DFT results

DFT (PBEsol) predicts that tetragonal Al1 V2 (No. 139) has a directionally averaged resistivity–mean free path product of 10.57 10⁻¹⁶ Ω m², a basal-plane resistivity scaling figure of merit (ρ0λ) of 7.788 10⁻¹⁶ Ω m², a ρλ along the c-axis of 37.01 10⁻¹⁶ Ω m², a ν_VRH of 0.243, an isotropic aggregate VP of 7.511 km s⁻¹ and a shear sound speed (polycrystalline) of 4.373 km s⁻¹.